Computed values

Crystal  Symmetry  System  Theory  Result
orthorhombic SrCdF4  Cmcm  -  HSE06+BSE  lowest direct exciton binding energy 1.359 eV; photon energy of the first optically allowed exciton resonance 4.236 eV; refractive index at 589 nm including excitonic effects 1.542
MgSiAsP  I212121  at 600 K  r2SCAN  third-order anharmonic force in classically sampled thermal configurations as a percent of the harmonic force 24; Γ_4ph as a percentage of Γ_total for heat-carrying phonons 14; off-diagonal contribution to lattice thermal conductivity in percent 2